Within r²SCAN, CuBaTeF in P4/nmm is found to have a cell volume of 184.2 Å³ and a number of atoms in the cell of 8. Sr2NF in Fd-3m was studied in HSEsol, where its unit cell volume (64 atoms) equals 1170 Å³ and its volume per atom equals 18.28 Å³. Within GGA-PBEsol, ordered KIn1.5Ga1.5 in R3m is found to have a volume of the conventional unit cell (hexagonal axes, 24 atoms) of 595.5 Å³ and a volume per atom of 24.81 Å³. Within r²SCAN, Ga2CdAu in Cmcm is found to have a cell volume V of 303.5 Å³ and a number of atoms in the cell of 16. Mo9PtTiCu in P4mm was studied in GGA-PBEsol, where its cell volume equals 180.8 Å³, its number of formula units Z equals 1 and its volume per atom equals 15.07 Å³. CsTaF6 in R-3m was studied in r²SCAN, where its volume of the unit cell (hexagonal axes, 24 atoms) equals 453.9 Å³. Pb9CuPd8CoZr9 in I-4m2 was studied in r²SCAN, where its cell volume V (Z = 2) equals 1204 Å³. WVGe4 in P4/mmm was studied in r²SCAN, where its unit cell volume equals 88.53 Å³, its number of formula units Z equals 1 and its volume per atom equals 14.76 Å³. Within r²SCAN, full-Heusler AlVFe2 is found to have a volume of the conventional unit cell (16 atoms) of 181.1 Å³. Within r²SCAN, CsGeF3 in R3c is found to have a unit cell volume (hexagonal axes, 30 atoms) of 657.3 Å³. Within r2SCAN+rVV10, Na2Sc2As2O in I4/mmm is found to have a volume of the unit cell (Z = 2) of 276.3 Å³. Within r²SCAN, Rh4CsGeSiAs in P4/nmm is found to have a conventional cell volume of 329.3 Å³, a number of formula units Z of 2 and a volume per atom of 20.58 Å³. HfSc4Sb5 in Immm was studied in r2SCAN+rVV10, where its unit cell volume equals 496.6 Å³ and its number of atoms in the cell equals 20. ZnAg2SiO4 in C2221 was studied in r²SCAN, where its volume of the unit cell (32 atoms) equals 423.7 Å³. Within r²SCAN, Ga2Pd9Fe in P4/mmm is found to have a cell volume (12 atoms) of 174.8 Å³. InCuCo in P3m1 was studied in GGA-PBEsol, where its cell volume equals 41.92 Å³, its number of formula units Z equals 1 and its volume per atom equals 13.97 Å³. Within PET-OMAD-S (machine-learned potential), Ti4C2SbP in P-6m2 is found to have a unit cell volume of 106.6 Å³, a number of formula units Z of 1 and a volume per atom of 13.33 Å³. Zr2Al2O5S2 in I4/mmm was studied in GGA-PBE, where its unit cell volume (Z = 2) equals 289.3 Å³. CuAgCaSi2 in F222 was studied in GGA-PBEsol, where its volume of the unit cell equals 343.5 Å³, its number of formula units Z equals 4 and its volume per atom equals 17.17 Å³. CsSb4O6I in P6/mmm was studied in rev-vdW-DF2, where its unit cell volume (12 atoms) equals 285.4 Å³. Within PBE+D3(BJ), W2Ta2Se7Te in P3m1 is found to have a unit cell volume of 253.2 Å³, a number of formula units Z of 1 and a volume per atom of 21.10 Å³. Within GGA-PBEsol, VCaGe3 in P63/mmc is found to have a volume of the unit cell of 182.2 Å³ and a number of formula units Z of 2. Within GGA-PBEsol, Mo3Ta in P4/mmm is found to have a unit-cell volume (4 atoms) of 63.43 Å³ and a volume per atom of 15.86 Å³. Within r²SCAN, KTlS in P21/m is found to have a unit cell volume of 190.6 Å³ and a number of atoms in the cell of 6. NbTaN2 in P-6m2 was studied in PET-OMat-S (machine-learned potential), where its volume of the unit cell equals 44.10 Å³ and its number of formula units Z equals 1. Ag3LiCl4 in P-43m was studied in GFN1-xTB (tight binding), where its volume of the unit cell (8 atoms) equals 197.0 Å³. La5Ge3 in P63/mcm was studied in HSE06, where its unit-cell volume (Z = 2) equals 492.0 Å³ and its volume per atom equals 30.75 Å³. Within BEEF-vdW, WVZr in Imma is found to have a volume of the unit cell (12 atoms) of 212.0 Å³. corundum-type V2O3 was studied in GGA-PBEsol (remark: doubtful), where its cell volume (hexagonal axes, Z = 6) equals 281.9 Å³. Within GGA-PBEsol, TiSiC2 in P-4m2 is found to have a cell volume (8 atoms) of 92.78 Å³. Within r²SCAN, Al2Zn3Mg2 in C2/m is found to have a volume of the unit cell (14 atoms) of 234.4 Å³. Within r²SCAN, Ir2Co in Cmcm is found to have a cell volume V (Z = 4) of 159.0 Å³.